Computed values

compound; symmetry; theory; result
CaYAg4; Cmmm; r²SCAN; "unscreened plasma energy of free electrons 4.69 eV; least unscreened plasma energy over polarisations 4.55 eV; lowest plasmon 10.45 eV; sunlight absorbed by an opaque piece 45 %; daylight through a 10 nm film 32 %; width of hyperbolic range 0.00 eV"
YbNiIn4; Cmcm; r²SCAN; "unscreened plasma energy of free electrons 4.44 eV; least unscreened plasma energy over polarisations 3.49 eV; lowest plasmon 12.02 eV; plasmonic quality −ε1/ε2 at 633 nm 0.34; sunlight absorbed by an opaque piece 33 %; daylight through a 10 nm film 18 %"
La₃Al₄Ge₂; C2/m, #12; r²SCAN; "unscreened plasma energy of free electrons 3.17 eV; least unscreened plasma energy over polarisations 2.55 eV; lowest plasmon 13.22 eV; plasmonic quality −ε1/ε2 at 633 nm 0.04; sunlight absorbed by an opaque piece 47 %; daylight through a 10 nm film 30 %"
BaMg₃Zn₂; P6/mmm, #191; r²SCAN; "unscreened plasma energy of free electrons 3.37 eV; least unscreened plasma energy over polarisations 2.81 eV; lowest plasmon 10.10 eV; plasmonic quality −ε1/ε2 at 633 nm 1.1; sunlight absorbed by an opaque piece 26 %; daylight through a 10 nm film 30 %"
BaIrZnAl₂; P4/mmm, #123; r²SCAN; "unscreened plasma energy of free electrons 2.77 eV; least unscreened plasma energy over polarisations 2.66 eV; lowest plasmon 12.40 eV; sunlight absorbed by an opaque piece 60 %; daylight through a 10 nm film 27 %; width of hyperbolic range 0.00 eV"
CuZn₃Al₁₂; P4/mmm, #123; r²SCAN; "unscreened plasma energy of free electrons 10.72 eV; least unscreened plasma energy over polarisations 10.39 eV; lowest plasmon 15.79 eV; plasmonic quality −ε1/ε2 at 633 nm 0.81; sunlight absorbed by an opaque piece 12 %; daylight through a 10 nm film 8 %"
La2Ni4AuSn3; P-4m2; r²SCAN; "unscreened plasma energy of free electrons 3.82 eV; least unscreened plasma energy over polarisations 2.65 eV; lowest plasmon 12.92 eV; plasmonic quality −ε1/ε2 at 633 nm 0.32; sunlight absorbed by an opaque piece 44 %; daylight through a 10 nm film 36 %"
MgAg₂; I4/mmm, #139; r²SCAN; "unscreened plasma energy of free electrons 8.59 eV; least unscreened plasma energy over polarisations 8.38 eV; lowest plasmon 7.31 eV; plasmonic quality −ε1/ε2 at 633 nm 4.4; sunlight absorbed by an opaque piece 13 %; daylight through a 10 nm film 52 %"
Ni₂Sn₃; P6₃/mmc, #194; r²SCAN; "unscreened plasma energy of free electrons 5.82 eV; least unscreened plasma energy over polarisations 4.23 eV; lowest plasmon 15.07 eV; sunlight absorbed by an opaque piece 37 %; daylight through a 10 nm film 15 %; width of hyperbolic range 0.00 eV"
La₆InSe₅; C2/m, #12; r2SCAN+rVV10; "unscreened plasma energy of free electrons 3.24 eV; least unscreened plasma energy over polarisations 3.06 eV; lowest plasmon 11.35 eV; sunlight absorbed by an opaque piece 57 %; daylight through a 10 nm film 54 %; width of hyperbolic range 0.00 eV"
La₂Ge₂Si; C2/m, #12; r²SCAN; "unscreened plasma energy of free electrons 3.09 eV; least unscreened plasma energy over polarisations 2.10 eV; lowest plasmon 13.72 eV; sunlight absorbed by an opaque piece 46 %; daylight through a 10 nm film 26 %; width of hyperbolic range 0.00 eV"
UNiC₂; P4/nmm, #129; r²SCAN; "unscreened plasma energy of free electrons 1.87 eV; least unscreened plasma energy over polarisations 1.34 eV; lowest plasmon 17.76 eV; sunlight absorbed by an opaque piece 47 %; daylight through a 10 nm film 25 %; width of hyperbolic range 0.00 eV"
Y₃ScZn₂; P4/mmm, #123; r²SCAN; "unscreened plasma energy of free electrons 3.16 eV; least unscreened plasma energy over polarisations 2.26 eV; lowest plasmon 12.58 eV; sunlight absorbed by an opaque piece 47 %; daylight through a 10 nm film 29 %; width of hyperbolic range 0.00 eV"
Sc4Ga5Al; P4/m; r²SCAN; "unscreened plasma energy of free electrons 3.67 eV; lowest plasmon 14.54 eV; sunlight absorbed by an opaque piece 44 %; daylight through a 10 nm film 22 %; width of hyperbolic range 0.00 eV; mean interband ε2 from 800 to 2500 nm 33"
Ta₄ZnB; P4/mcc, #124; r²SCAN; "unscreened plasma energy of free electrons 3.48 eV; least unscreened plasma energy over polarisations 2.75 eV; lowest plasmon 21.23 eV; sunlight absorbed by an opaque piece 43 %; daylight through a 10 nm film 20 %; width of hyperbolic range 0.00 eV"
CaIr₂Al₄; Pnma, #62; r²SCAN; "unscreened plasma energy of free electrons 3.57 eV; least unscreened plasma energy over polarisations 2.86 eV; lowest plasmon 17.48 eV; plasmonic quality −ε1/ε2 at 633 nm 0.59; sunlight absorbed by an opaque piece 35 %; daylight through a 10 nm film 29 %"